When tetragonal ordered Ge₀.₅Si₀.₅Se₂ [P-42m] is calculated with r2SCAN+rVV10, the density is 4.53 g/cm³, the energy above competing phases is 49 meV/atom and the cohesive energy is 3.63 eV/atom.
We ran r2SCAN on cubic Mo₂AuSe₄ [Fd-3m] (in the unit cell of Cr₂AuSe₄) and found that its mean distance to the nearest neighbour is 2.499 Å and its mean distance from the Mo site to its 6 nearest neighbours is 2.562 Å.
We ran r2SCAN on orthorhombic Ni₃AuN [Cmmm] and found that its nearest neighbours (Ni–N) is 1.87 Å and its nearest neighbours (Ni–Au) is 2.68 Å.
When TaPd2Cu [P4/mmm] is calculated with PET-OMat-S (machine-learned potential), the elastic constant C44 is 99.76 GPa, the Poisson's ratio (Hill average) is 0.325, the longitudinal speed of sound in a polycrystal is 4.568 km/s, the transverse speed of sound in a polycrystal is 2.324 km/s and the elastic Debye temperature is 314.2 K.
When hexagonal SrCa₂Cu₆ [P6/mmm] is calculated with r2SCAN, the states at the Fermi level is 0.39 per eV per atom.
We ran HSE06 + spin-orbit coupling on holes in BiVO4 [Pbcn] and found that its highest power factor over relaxation time (300 K) is 22 ×10¹⁰ W/(m K² s), its highest power factor over relaxation time (600 K) is 44 ×10¹⁰ W/(m K² s) and its highest power factor over relaxation time (900 K) is 57 ×10¹⁰ W/(m K² s).
We ran PBEsol on orthorhombic Ti₅Pd [Cmmm] and found that its lowest optical phonon at the zone centre (negative if imaginary) is 74.33 cm⁻¹.
When BaMg3In3 [Pmmn] is calculated with r2SCAN, the reflectance (450 nm) is 71 %, the reflectance (550 nm) is 66 %, the reflectance (633 nm) is 64 % and the reflectance (650 nm) is 64 %.
We ran r2SCAN on orthorhombic Mg₂MnPt₃ [Cmmm] and found that its sizes of spin moments (with spin-orbit coupling, Mn) is 4.06 μB.
When tetragonal CaMnFeAs₂ [I-4m2] is calculated with r2SCAN, the mean Bader basin volume (Ca) is 14.8 Å³, the mean Bader basin volume (Mn) is 12.8 Å³, the mean Bader basin volume (Fe) is 13.5 Å³ and the mean Bader basin volume (As) is 28.0 Å³.
When rhombohedral Ba₆PtAu₂Zn [R3] is calculated with r2SCAN, the elastic constant (C15) is -1.5 GPa.
When hexagonal K₃Nb₃Si₂O₁₃ [P-62c] is calculated with r2SCAN, the electron density of states mass is 2.8 m_e, the effective density of conduction states at 300 K is 1.2e+20 per cm³, the distance to the next conduction band is 0.15 eV, the hole mass is 4.2 m_e, the hole density of states mass is 12 m_e and the effective density of valence states at 300 K is 1e+21 per cm³.